With r²SCAN, we obtain for tetragonal Ba4CaZn5 (space group P4/mmm) (remark: metallic, and in good metals electrons carry most of the heat) a bulk modulus divided by modulus of rigidity of 1.56, a longitudinal sound velocity of 3.08 km s⁻¹, a transverse speed of sound of 1.81 km s⁻¹, a Debye sound velocity vD of 2.01 km s⁻¹, a Debye temperature of 189 K and a minimum lattice thermal conductivity κ_min of 0.37 W/m-K.
Calculations on orthorhombic BiMgO3 (space group Pnma) with r²SCAN yield a lightness in the CIE L*a*b* color space of 54, an a* of -2, a CIELAB b* of 1 and a colour coordinate C* (CIELAB) of 2.
With r²SCAN, we obtain for tetragonal Ru4PtGa5 (space group P4/mmm) a total spin moment (SOC included) of 0.33 μB per formula unit.
With r²SCAN, we obtain for tetragonal ZrNiGa5 (space group P4/mmm) an ε″ (interband, 3 eV) of 22 and an ε″ (interband, 5 eV) of 9.8.
Calculations on a vacant oxygen site (Vac_O) in hexagonal calcium zinc oxysulfide (space group P63mc) with r2SCAN with HSE06 band edges (remark: further charges may be stable) yield a number of unpaired electrons (q = +2) of 0.00, a number of unpaired electrons (q = +1) of 1 and a number of unpaired electrons (q = 0) of 0.00.
Calculations on rhombohedral InAlBi2 (space group R3m) with PET-MAD-S 1.6 (machine-learned potential) yield a mean atomic volume of 35 A^3/atom.
Calculations on orthorhombic molybdenum monocarbide (space group Cmcm) (at 12 GPa) with HSE12 yield a lowest zone-center optical phonon frequency (negative if imaginary) of 142.0 cm^-1.
With r²SCAN, we obtain for orthorhombic CrRh5Ga4 (space group Pmmm) a stiffness matrix element C44 of 96.1 GPa, a stiffness matrix element C55 of 96.9 GPa and a stiffness matrix element C66 of 98.4 GPa.
With r²SCAN, we obtain for hexagonal Hf2N2S (space group P63/mmc) a B0 of 180 GPa.
Calculations on Be2SnSiP4 (space group I-4) with r2SCAN shifted to the HSE06 gap yield a theoretical blueshift of the absorption onset from the bandgap of 0.65 eV, a photon energy at which the direct absorption coefficient reaches 10 μm⁻¹ of 3.33 eV, an absorption coefficient at 589 nm from direct transitions of 0.51 per μm and an ideal solar cell efficiency for a 0.5 μm thick absorber with direct absorption only of 12.7 %.
With r²SCAN, we obtain for tetragonal Sc2Mg2Pd (space group I4/mmm) a Vzz(Sc) of 0.40 ×10²¹ V/m², an asymmetry parameter of the electric field gradient at Sc of 0.00, a magnitude of the Sc quadrupole coupling constant of 2.14 MHz, a highest pure quadrupole resonance frequency of scandium of 0.459 MHz, a Vzz(Mg) of 0.06 ×10²¹ V/m² and an asymmetry parameter of the electric field gradient at Mg of 0.00.
With r2SCAN+rVV10, we obtain for the (0001) facet of hexagonal Ba3ScTe5 (space group P63/mcm) (top layer Ba3Te3, then ScTe2 and, on the other side, top layer ScTe2, then Ba3Te3) an average surface formation energy of 0.66 J m-2 and an average isotropic surface stress (positive = tensile) of 0.0 N/m.
With r²SCAN, we obtain for Mn4CoGaN2 (space group P-6m2) a stiffness matrix element C11 of 196 GPa, a stiffness matrix element C12 of 59.1 GPa, a stiffness matrix element C13 of 51.0 GPa, a stiffness matrix element C33 of 235 GPa and a stiffness matrix element C44 of 78.5 GPa.
Calculations on tetragonal indium monofluoride (space group P4/nmm) with r2SCAN+rVV10 yield a mean atoms-in-molecules (AIM) charge on In of 0.83 e and a mean atoms-in-molecules (AIM) charge on F of -0.83 e.
Calculations on N on S's site in Cu2ZnGeTe3S (space group Cm) with r2SCAN+rVV10 with HSE06 band edges yield an acceptor ionization energy (-/0) of 0.05 eV and a (-/0) thermodynamic transition level below the conduction band edge of 0.44 eV.
Calculations on CaFeNb2N4 (space group Cmcm) with r²SCAN yield a minimum iron–nitrogen bond distance d_min of 1.89 Å, a minimum niobium–nitrogen bond distance d_min of 2.02 Å and a minimum calcium–nitrogen bond distance d_min of 2.37 Å.
Calculations on a substitutionally disordered alloy of RhInGa (Ga fraction 0.5) (space group Pm-3m) with r²SCAN (remark: The cell didn't keep the structure that is given, since it was strained by 4%, so its values are those of a distorted form) yield a heat of mixing of 39.7 meV atom⁻¹, a regular-solution coefficient of the mixing energy of 0.318 eV per shared site, a crystal density of 10.77 g cm⁻³ and a relative volume deviation from Vegard's law of 1.0 %.
With DD-RSH-CAM, we obtain for a native tantalum interstitial (Ta_i) in wolframite-type scandium tantalate (remark: further charges may be stable) a (3-/2-) thermodynamic transition level above the valence band edge of 6.19 eV and a (3-/2-) thermodynamic transition level below the conduction band edge of 0.89 eV.
With r2SCAN, from the optical spectrum, we obtain for orthorhombic ThRh2In2 (space group Cmc21) a Drude plasma frequency of 2.84 eV.
Calculations on triclinic Ba4Si2SeS7 (space group P1) with r²SCAN yield a lowest zone-center optical phonon frequency (negative if imaginary) of 52.82 cm^-1, an average high-frequency dielectric constant of 4.503 and a polarization-averaged long-wavelength refractive index of 2.122.
Calculations on tetragonal SmMnSbO (space group P4/nmm) (at 600 K) with r²SCAN yield an intragranular κ_lat along the a axis (grain size 100 nm) of 2.8 W/m-K, a single-grain lattice thermal conductivity κl (b axis, 100 nm grain) of 2.8 W/m-K and a lattice thermal conductivity along the c axis within a single 100 nm grain of 0.88 W/m-K.
With GGA-PBEsol, we obtain for orthorhombic BeCdSeTe (space group Pmm2) (+1.5% uniaxial strain along [001]) a lowest zone-center optical phonon frequency (negative if imaginary) of 64.16 cm^-1.
Calculations on the (01-12) facet of rhombohedral InSbS2 (space group R-3m) with r2SCAN+rVV10 yield a work function φ of 4.5 eV.
Calculations on a neutral vacant tin site (Vac_Sn) (next to 3 Ge and 1 Sn) in trigonal Sn3GeSi8 (space group P3m1) (48-atom cell, from the pure elements) with HSE (remark: doubtful: it includes the strain energy of another functional's geometry) yield an E_form of 2.6 eV.
With r²SCAN, we obtain for triclinic La2SiO4(CO3) (space group P-1) a maximum polar-mode LO frequency ωLO of 1527 cm^-1.
With r²SCAN, we obtain for tetragonal Na2BaNp2O7 (space group I4/mmm) an in-plane (ab) hole effective mass of 1.8 m₀.
With r²SCAN, we obtain for BaFe2Ga9 (space group P6/mmm) a mean atomic volume of 18 A^3/atom.
With r2SCAN+rVV10 with HSE06 band edges, we obtain for Bi2Se3 (0001) [R-3m] grown on InSe (0001) [R3m] a VBO (Bi2Se3 relative to InSe) of -0.101 eV and a CBO (Bi2Se3 relative to InSe) of -1.00 eV.
Calculations on monoclinic Mo2Cr2C3 (space group C2/m) (+1.5% uniaxial strain along [010], other dimensions held) with GGA-PBEsol yield a N(E) within ~0.2 eV of EF of 0.674 states/eV per atom, a strain energy of 3.053 meV atom⁻¹ and a uniaxial stress (tension positive) of 6.322 GPa.
Calculations on tetragonal BaPr2In2O7 (space group P42/mnm) with r²SCAN (remark: 4f levels left out) yield an energy above the convex hull of 0.0 meV atom⁻¹ and a crystal density of 6.96 g cm⁻³.
Calculations on triclinic SrAg2GeSeS3 (space group P1) with r²SCAN yield a maximum polar-mode LO frequency ωLO of 403 cm^-1.
Calculations on cubic Mn2Rh2O7 (space group Fd-3m) with r2SCAN+U yield a net magnetic moment μ of 0.5 μ_B/atom.